Computed values

LiP (P21/c), electrons
functional: r2SCAN + SOC
remark: The undoped crystal's own electrons and holes change the coefficient by 10 μV/K or more up to 10¹⁸ per cm³ at 900 K, and the second set's often at heavier doping and lower temperature too. Those values hang on the gap, and on giving electrons and holes the same relaxation time. r2SCAN usually makes a gap too narrow. HSE06 gives these bands a gap of 1.49 eV
highest power factor over relaxation time (600 K): 21 ×10¹⁰ W/(m K² s)

orthorhombic BiCuSnS₄ (Imma), p-type conduction
functional: r2SCAN + SOC
remark: The undoped crystal's own electrons and holes change the coefficient by 10 μV/K or more up to 10²⁰ per cm³ at 300 K, up to 10²⁰ at 600 K and up to 10²¹ at 900 K, and the second set's often at heavier doping and lower temperature too. Those values, of which some even have their sign reversed, hang on the overlap, and on giving electrons and holes the same relaxation time. r2SCAN can close a real gap. HSE06 gives these bands a gap of 0.29 eV
highest power factor over relaxation time (300 K): 15 ×10¹⁰ W/(m K² s)
highest power factor over relaxation time (600 K): 23 ×10¹⁰ W/(m K² s)
highest power factor over relaxation time (900 K): 22 ×10¹⁰ W/(m K² s)

monoclinic CuCdGaS₃ (Cm), p-type conduction
functional: r2SCAN + SOC
remark: The undoped crystal's own electrons and holes change the coefficient by 10 μV/K or more up to 10¹⁸ per cm³ at 600 K and up to 10¹⁹ at 900 K, and the second set's often at heavier doping and lower temperature too. Those values, of which some even have their sign reversed, hang on the gap, and on giving electrons and holes the same relaxation time. r2SCAN usually makes a gap too narrow. HSE06 gives these bands a gap of 1.42 eV
highest power factor over relaxation time (300 K): 13 ×10¹⁰ W/(m K² s)
highest power factor over relaxation time (600 K): 23 ×10¹⁰ W/(m K² s)
highest power factor over relaxation time (900 K): 31 ×10¹⁰ W/(m K² s)

triclinic ZnInGaTe₂Se₂ (P1), p-type conduction
functional: r2SCAN + SOC
highest power factor over relaxation time (with a coefficient of at least 100 microvolt per K, 300 K): 6.9 ×10¹⁰ W/(m K² s)

perovskite KMgH₃, p-type conduction
functional: r2SCAN + SOC
highest power factor over relaxation time (300 K): 13 ×10¹⁰ W/(m K² s)
highest power factor over relaxation time (600 K): 38 ×10¹⁰ W/(m K² s)
highest power factor over relaxation time (900 K): 68 ×10¹⁰ W/(m K² s)

monoclinic SrSnSiS₄ (P2₁/m), p-type conduction
functional: r2SCAN + SOC
highest power factor over relaxation time (with a coefficient of at least 100 microvolt per K, 300 K): 9.8 ×10¹⁰ W/(m K² s)

monoclinic SrP₃ (C2/m), conduction electrons
functional: r2SCAN + SOC
remark: The undoped crystal's own electrons and holes change the coefficient by 10 μV/K or more up to 10¹⁹ per cm³ at 300 K, up to 10¹⁹ at 600 K and up to 10²⁰ at 900 K, and the second set's often at heavier doping and lower temperature too. Those values, of which some even have their sign reversed, hang on the gap, and on giving electrons and holes the same relaxation time. r2SCAN can close a real gap. HSE06 gives these bands a gap of 0.31 eV
highest power factor over relaxation time (300 K): 5.8 ×10¹⁰ W/(m K² s)
highest power factor over relaxation time (600 K): 22 ×10¹⁰ W/(m K² s)
highest power factor over relaxation time (900 K): 43 ×10¹⁰ W/(m K² s)

monoclinic NH₄BeF₃ (P2₁/c), conduction electrons
functional: r2SCAN + SOC
highest power factor over relaxation time (300 K): 3.3 ×10¹⁰ W/(m K² s)
highest power factor over relaxation time (600 K): 9.5 ×10¹⁰ W/(m K² s)
highest power factor over relaxation time (900 K): 17 ×10¹⁰ W/(m K² s)

β-Si₃N₄, conduction electrons
functional: HSE06 + SOC
highest power factor over relaxation time (with a coefficient of at least 100 microvolt per K, 300 K): 5.7 ×10¹⁰ W/(m K² s)

monoclinic LiVO₃, p-type conduction
functional: HSE06 + SOC
remark: The holes are so heavy that they may hop rather than move in bands, which the calculation assumes
highest power factor over relaxation time (300 K): 16 ×10¹⁰ W/(m K² s)
highest power factor over relaxation time (600 K): 21 ×10¹⁰ W/(m K² s)
highest power factor over relaxation time (900 K): 21 ×10¹⁰ W/(m K² s)

Ga2SbP (I-42d), holes
functional: HSE06 + SOC
highest power factor over relaxation time (300 K): 6.7 ×10¹⁰ W/(m K² s)
highest power factor over relaxation time (600 K): 25 ×10¹⁰ W/(m K² s)
highest power factor over relaxation time (900 K): 51 ×10¹⁰ W/(m K² s)

tetragonal Cu₂GaAlTe₄ (I4̄2m), conduction electrons
functional: HSE06 + SOC
highest power factor over relaxation time (300 K): 4.5 ×10¹⁰ W/(m K² s)
highest power factor over relaxation time (600 K): 14 ×10¹⁰ W/(m K² s)
highest power factor over relaxation time (900 K): 29 ×10¹⁰ W/(m K² s)